crystal, space group, method, result
monoclinic Ge5P8Si, Pm, GGA-PBEsol, volume of the unit cell 311.0 Å³; number of formula units Z 1
rhombohedral potassium metaniobate, R3m, MACE-MPA-0 (machine-learned potential), "volume of the conventional unit cell (hexagonal axes, Z = 3) 205.9 Å³; volume per atom 13.72 Å³"
MgRhIn, P42/mmc, r²SCAN, unit cell volume 121.3 Å³; number of formula units Z 2
monoclinic IPtSr2, P2_1/m, GGA-PBEsol, cell volume 251.9 Å³; number of atoms in the cell 8
tetragonal Hf2RhV, P4/mmm, GGA-PBEsol, unit cell volume 67.24 Å³; number of formula units Z 1
monoclinic Co2Ni5Pt4, Cm, r²SCAN, volume of the unit cell 276.1 Å³; number of formula units Z 2
tetragonal AuGaSr4, P4/mmm, SG4, unit cell volume (6 atoms) 212.7 Å³
tetragonal Ba4HfO12TiZr2, I4/mmm, MACE-MPA-0 (machine-learned potential), cell volume V 588.4 Å³; number of formula units Z 2; volume per atom 14.71 Å³
Sr2NiPt4Si3, P-4m2, r²SCAN, conventional cell volume 181.9 Å³; number of formula units Z 1; volume per atom 18.19 Å³
orthorhombic CaCuRu, Imma, r²SCAN, cell volume (12 atoms) 205.2 Å³; volume per atom 17.10 Å³
SrAu10In, Pmmm, r²SCAN, cell volume V 251.6 Å³; number of formula units Z 1
tetragonal Ni7PtSi4, I-42m, GGA-PBEsol, unit cell volume (24 atoms) 300.3 Å³